First-principles data

[r²SCAN] AgMg2GaTe4 (space group I-42m, #121): lattice thermal conductivity in its best direction at 300 K by the Boltzmann equation in r2SCAN = 2.75 W/(m K)
[r²SCAN] La4O4SeS2 (space group Amm2, #38): lattice thermal conductivity in its best direction at 300 K by the Boltzmann equation in r2SCAN = 8.03 W/(m K)
[r²SCAN] Li3Zr4Ni4In3Pb (space group R3m), temperature: 300: lattice thermal conductivity in its best direction at 300 K by the Boltzmann equation in r2SCAN = 6.03 W/(m K), mean lattice thermal conductivity with one isotope of each element at 300 K by the Boltzmann equation in r2SCAN = 6.13 W/(m K), share of the heat-carrying phonons' scattering that is by four-phonon collisions at 300 K by the Boltzmann equation in r2SCAN = 4.7 %, free path beyond which half of the heat is carried at 300 K by the Boltzmann equation in r2SCAN = 45.3 nm, lattice thermal conductivity along a at 300 K by the Boltzmann equation in r2SCAN = 5.86 W/(m K), lattice thermal conductivity along b at 300 K by the Boltzmann equation in r2SCAN = 5.86 W/(m K)
[r2SCAN+rVV10] Cs2MgGeTe4 (space group C2, #5): lattice thermal conductivity in its best direction at 300 K by the Boltzmann equation in r2SCAN = 0.59 W/(m K)